DFT results

We ran PBE+D3(BJ) on hexagonal SnSSe in P63mc and found that its volume of the unit cell is 137.3 Å³ and its number of atoms in the cell is 6. When YOs2GeAs in I4mm is calculated with HSE03, the conventional cell volume (Z = 2) is 175.6 Å³. When rhombohedral ordered Hf0.5Zr0.5N in R-3m is calculated with LDA, the conventional cell volume (hexagonal axes) is 136.4 Å³ and the number of atoms in the cell is 12. When tetragonal Nb2PtAu in P4/mmm is calculated with r2SCAN, the cell volume V (4 atoms) is 66.82 Å³. When hexagonal BaTiS3 in P63/mmc is calculated with HSE06, the volume of the conventional unit cell is 232.1 Å³ and the number of formula units Z is 2. When CuIrTe2 in R-3m is calculated with r²SCAN+rVV10, the unit-cell volume (hexagonal axes) is 507.6 Å³ and the number of atoms in the cell is 24. When La3Pt3InGaSn in Pm is calculated with r²SCAN+SOC, the unit-cell volume (9 atoms) is 208.0 Å³ and the volume per atom is 23.11 Å³. We ran BEEF-vdW on monoclinic BiAsSe in C2/m and found that its volume of the conventional unit cell (Z = 4) is 355.9 Å³. We ran r2SCAN on Au3O4 in P21/c and found that its cell volume is 196.0 Å³ and its number of atoms in the cell is 14. When cubic Th2ZnIn in Fm-3m is calculated with r2SCAN, the cell volume V (16 atoms) is 434.7 Å³ and the volume per atom is 27.17 Å³. We ran PBEsol on tetragonal HfSnSi2O8 in I-4m2 and found that its conventional cell volume (24 atoms) is 259.4 Å³. When rhombohedral Al2AsSb in R3m is calculated with PBE, the conventional cell volume (hexagonal axes) is 322.0 Å³ and the number of formula units Z is 3.